Computed values

Crystal, Space group, Functional, Result
V (vanadium), #223, r2SCAN, d_NN(V–V) 2.38 Å
O6 Pu1 Tl1 V1, #5, r²SCAN+U, shortest V–O distance 1.70 Å; shortest Pu–O distance 1.76 Å; shortest Tl–O distance 2.78 Å
Ag1 Al1 Au3, #14, r2SCAN, shortest Au–Al distance 2.56 Å; shortest Ag–Al distance 2.79 Å
Cr4 S3 Se3, #146, r2SCAN, shortest Cr–S distance 2.41 Å; shortest Cr–Se distance 2.49 Å
CaFe3Si2, P6/mmm, r2SCAN, shortest Fe–Si distance 2.42 Å; shortest Ca–Si distance 2.97 Å
CmTe2, #129, r²SCAN+rVV10, d_NN(Te–Te) 3.15 Å; closest curium–tellurium separation 3.22 Å
Ga6 La4 O15, #46, r2SCAN, shortest Ga–O distance 1.81 Å; shortest La–O distance 2.34 Å
Mo1 Ru1 Y1, #74, r2SCAN, d_NN(Mo–Mo) 2.60 Å; shortest Mo–Ru distance 2.69 Å; shortest Y–Mo distance 3.09 Å
Ba8 In2 Ir1, #12, r2SCAN, shortest Ba–Ir distance 3.06 Å; shortest Ba–In distance 3.62 Å
CaCu2O4, I41/amd, r2SCAN, shortest Cu–O distance 1.82 Å; shortest Ca–O distance 2.25 Å
Rh3 Sb1 Zn3, #166, r2SCAN, shortest Rh–Zn distance 2.60 Å; shortest Rh–Sb distance 2.62 Å
Y2PtZn, P21/m, r2SCAN, shortest Pt–Zn distance 2.80 Å; shortest Y–Pt distance 2.90 Å